crystal; symmetry; theory; theoretical energy band gap [eV]
Cu2Ga4S6IBr; P1; DFT-HSE06; 2.2